Computed values

compound  symmetry  functional  result
magnesium zinc chromium oxide Mg14ZnCrO16  Pmmm, #47  r2SCAN+U  elastic constant (C44) 141 GPa; elastic constant (C55) 139 GPa; elastic constant (C66) 148 GPa
silver lead phosphide Ag4PbP10  R3m, #160  r²SCAN  hole mass (in the ab plane) 0.37 m_e; hole mass (along c) 0.67 m_e